| Crystal | Symmetry | System | Theory | Remark | Seebeck coefficient α for a doping density of 1e+18/cm³ at 900 K [uV/K] | Seebeck coefficient α for a doping density of 1e+19/cm³ at 900 K [uV/K] | Seebeck coefficient α for a doping density of 1e+20/cm³ at 900 K [uV/K] | Seebeck coefficient α for a doping density of 1e+21/cm³ at 900 K [uV/K] |
|---|---|---|---|---|---|---|---|---|
| YSeS | Immm | electrons | r²SCAN + spin-orbit coupling | The undoped crystal's own electrons and holes change the coefficient by 10 μV/K or more up to 10¹⁸ per cm³ at 600 K and up to 10¹⁹ at 900 K, and the second set's often at heavier doping and lower temperature too. Those values hang on the gap, and on giving electrons and holes the same relaxation time. r2SCAN usually makes a gap too narrow. HSE06 gives these bands a gap of 1.24 eV | -383 | -446 | -303 | -101 |